crystal, space group, case, lab value, functional, remark, result
Li7N2Br, Cmmm, -, -, r²SCAN+rVV10, -, crystallographic density D_x 2.00 g/cm³; energy relative to competing phases 3 meV atom⁻¹; cohesive energy 2.96 eV per atom
Sc2Co3Ni, R-3m, -, -, r2SCAN, -, cell volume per atom 13.7 Å^3/atom
KCuF4, I4/mcm, -, -, r2SCAN, -, crystallographic density D_x 3.60 g/cm³; cohesive energy 3.57 eV per atom
CaIn2P2, R-3m, -, -, r2SCAN, -, hole effective mass in the heaviest direction 0.802 m_e; splitting between the top two valence bands at the VBM 1.06 eV; heavier-carrier mean m* 0.28 m_e
TlPb2S2Br, C2/m, -, -, r²SCAN+rVV10, -, total magnetic moment per atom 0.00 Bohr magnetons per atom
NiFe, -, "(001) film, about 9 Å thick ({110} on the underlying cubic axes)", -, PBE, -, length of lattice vector a 5.025 Å; cell parameter along the b axis 7.233 Å; ⟨d_NN⟩ 2.426 Å; vertical distance between the top and bottom atoms 7.341 Å
aurostibite (AuSb2), -, at 8 GPa, "AuSb2 (aurostibite, Pa-3) at ambient pressure: density = 9.91 g/cm³ (calculated from lattice constant, X-ray); AuSb2 (pyrite type (C2), Pa-3) at ambient pressure: a = 6.657 Å (X-ray diffraction)", PBEsol, -, length of lattice vector a 6.503 Å; crystallographic density D_x 10.64 g/cm³; ⟨d_NN⟩ 2.694 Å; shortest Sb–neighbor distance in the first coordination shell 2.694 Å; maximum first-shell Sb–neighbour separation r_max 2.843 Å; dilatation ΔV/V -7.357 %
TlInS2-III, -, -, -, PET-OMat-S (machine-learned potential), -, relative energy vs. the R-3m polymorph 0.01 meV atom⁻¹
ordered Mg0.5Cd0.5Te, P-4m2, -, -, PBE+D3, -, conduction-band effective mass 0.13 m_e
NaThS2, R-3m, -, -, r²SCAN+rVV10, -, cell volume per atom 23.5 Å^3/atom
antifluorite Li2Te, Fm-3m, -, -, optB88-vdW, without LO-TO splitting, highest phonon wavenumber at q = 0 (without LO–TO splitting) 323 cm-1
YBH, Cmcm, -, -, r²SCAN+rVV10, -, crystallographic density D_x 4.59 g/cm³; energy relative to competing phases 56 meV atom⁻¹; cohesive energy 5.01 eV per atom; density of states at the Fermi energy 0.39 per eV per atom
Lu3GaZr2F20, C2/c, -, -, HSE06, -, "calculated smallest direct band-gap energy E_g,dir 8.44 eV"
ordered LiIn0.5Ga0.5Sn, P-4m2, -, -, r2SCAN, -, formation energy per atom -0.27 eV per atom
SbOBr, P4/nmm, "2D sheet, 1-layer-thick film", -, PET-OMAD-S+D3(BJ) (machine-learned potential), -, cleavage energy 0.51 J/m^2
CaGaSiH, P3m1, "under biaxial strain of +3% in the (0001) plane, other dimensions fixed", -, PBEsol, -, lowest ω_opt(Γ) (< 0 if imaginary) 142.2 cm-1